Calculated properties

| Crystal | Space group | Theory | Result |
|---|---|---|---|
| AlBNP | P3m1 | GGA-PBEsol | unit cell volume 45.89 Å³; number of formula units Z 1 |
| YScW10 | C2/m, #12 | HSE | volume of the unit cell (Z = 2) 400.9 Å³ |